Simulation summary

Task: estimate the r2SCAN result for SnGeO3 (space group C2/m, no. 12).
Answer: cell volume 329.8 Å³ and number of formula units Z 4

Task: estimate the r2SCAN-L result for Ba3Lu2O6 (space group I4/mmm, no. 139).
Answer: cell volume (Z = 2) 396.6 Å³

Q: What does PBEsol give for BaAl2Si2 (space group I4/mmm, no. 139)?
A: The cell volume is 212.2 Å³, the number of atoms in the cell is 10 and the volume per atom is 21.22 Å³.

Task: estimate the MACE-MPA-0 (machine-learned potential) result for LuSc3O6 (space group R3, no. 146).
Answer: cell volume (hexagonal axes, 30 atoms) 370.3 Å³